DFT results

ScPb2TaO6 (Amm2) | PBE | volume of the conventional unit cell: 284.3 Å³ | number of formula units Z: 2
BaSrBi2O6 (Cm) | r2SCAN | volume of the unit cell: 323.1 Å³ | number of formula units Z: 2
HfTiW2Si4 (Pmmm) | r2SCAN | unit cell volume: 119.7 Å³ | number of formula units Z: 1 | volume per atom: 14.96 Å³
ZrTeSe (P3m1) | PBE+D3(BJ) | cell volume V (Z = 1): 78.74 Å³ | volume per atom: 26.25 Å³
In₃Pd₄ (R3̄) | HSE06 | volume of the conventional unit cell (hexagonal axes, 42 atoms): 721.6 Å³
Fr2SeCl6 (Fm-3m) | r2SCAN+rVV10 | volume of the unit cell (36 atoms): 1112 Å³ | volume per atom: 30.89 Å³
SnHf₂Mg (P4/mmm) | PET-OMAD-S (machine-learned potential) | unit cell volume (Z = 1): 82.28 Å³ | volume per atom: 20.57 Å³
VO₂At (Cmcm) | r2SCAN+D3(BJ) | cell volume V (Z = 4): 321.4 Å³ | volume per atom: 20.09 Å³
SnAl₂SrO₆ (I4̄2m) | r2SCAN | conventional cell volume: 206.4 Å³ | number of atoms in the cell: 20
Zn₁₂Mn (Im3̄) | r2SCAN+rVV10 | unit cell volume (Z = 2): 379.9 Å³ | volume per atom: 14.61 Å³
L10 AlTi | EAM (force field) | unit cell volume: 34.78 Å³ | number of formula units Z: 1
Al₂W₅C₃ (R3̄m) | PBEsol | conventional cell volume (hexagonal axes, Z = 3): 379.4 Å³ | volume per atom: 12.65 Å³
TaS₂Cl₂ (P1̄) | r2SCAN | cell volume (Z = 2): 232.8 Å³
CaO₂ (Pna2₁) | PET-OMat-S+D3(BJ) (machine-learned potential) | unit cell volume (12 atoms): 150.2 Å³
CuMn2SbSe4 (Cm) | MACE-MPA-0+D3(BJ) (machine-learned potential) | cell volume: 373.9 Å³ | number of atoms in the cell: 16
GeTe (P6₃mc) | rev-vdW-DF2 | unit cell volume: 143.1 Å³ | number of formula units Z: 2
RhW₄Ta₅ (P4/mmm) | r2SCAN | unit cell volume (Z = 1): 166.4 Å³
GaIn₄N₅ (Immm) | PBEsol | unit cell volume (20 atoms): 239.2 Å³ | volume per atom: 11.96 Å³
InScGd₂O (P4/mmm) | HSEsol (remark: not the ground state) | conventional cell volume (Z = 1): 102.3 Å³ | volume per atom: 20.46 Å³
Pb₃S₂Se (I4/mmm) | PET-OMat-S (machine-learned potential) | conventional cell volume: 337.2 Å³ | number of formula units Z: 2
CdS (P3m1) | PET-OMat-S (machine-learned potential) | volume of the unit cell (16 atoms): 418.5 Å³
InCo₂Zn (P4/mmm) | PBEsol | unit cell volume (4 atoms): 51.81 Å³
Al₂SbAsS₆Se₂ (P1) | r2SCAN | unit cell volume (Z = 1): 316.3 Å³ | volume per atom: 26.35 Å³
Bi₈AgCu₃Pt₄ (P3̄m1) | PET-MAD-S 1.6 (machine-learned potential) | unit cell volume: 365.0 Å³ | number of atoms in the cell: 16
AgAuCl2 (R-3m) | PET-MAD-S 1.6 (machine-learned potential) | unit cell volume (hexagonal axes): 254.5 Å³ | number of atoms in the cell: 12 | volume per atom: 21.21 Å³
CoWV₆ (Pm3̄) | r2SCAN | unit cell volume: 106.2 Å³ | number of atoms in the cell: 8
AlCsF₄ (I4₁/a) | r2SCAN | cell volume: 475.4 Å³ | number of formula units Z: 4
ZrAuAgLi₂S₄ (I222) | PET-OMAD-S+D3(BJ) (machine-learned potential) | conventional cell volume: 352.8 Å³ | number of atoms in the cell: 18
LiP3O8 (C2/m) | r2SCAN | cell volume (24 atoms): 266.1 Å³
Si2Te5 (C2/m) | r2SCAN | unit-cell volume (14 atoms): 464.5 Å³
zinc blende GaAs (F4̄3m) | PBEsol | volume of the conventional unit cell: 184.2 Å³ | number of atoms in the cell: 8
ScBa₃S₄Cl (I4/mcm) | r2SCAN | volume of the unit cell: 1026 Å³ | number of atoms in the cell: 36